| Crystal | Symmetry | Method | Conventional cell volume (hexagonal axes) [Å³] | Number of atoms in the cell | Volume per atom [Å³] |
|---|---|---|---|---|---|
| Ni2Y2I | R-3m | r²SCAN+rVV10 | 345.0 | 15 | 23.00 |